Simulation summary

bismuth manganese indium oxide (BiMnInO6) [P-31c], for T = 600 K
functional: r2SCAN+U
median free path of the heat carriers: 31 nm
κ-weighted median phonon speed: 2.8 km/s
median τ of heat-carrying phonons: 9.8 ps

intermetallic SrAg6Au6 [Immm]
functional: r²SCAN
average Bader volume of Sr: 19.0 Å3
average Bader volume of Ag: 18.4 Å3
average Bader volume of Au: 20.5 Å3

Ag3P2O7 [Imma]
functional: r²SCAN
ΔE_hull: 0.0 meV per atom
cohesive energy (E_coh): 4.44 eV/atom
ρ_calc: 4.85 g/cc

magnesium manganese hafnium oxide (Mg2MnHfO6) [R3], for T = 300 K
functional: r2SCAN+U
lattice contribution to the thermal conductivity: 9.6 W/mK
lattice thermal conductivity without isotope scattering: 9.7 W/mK
κ_L at 100 nm grain size: 5.1 W/mK
lattice heat diffusivity: 3.3 mm²/s
isochoric heat capacity per unit volume: 2.94 MJ/(m³ K)
heat-capacity-weighted anharmonic linewidth (% of frequency): 1.3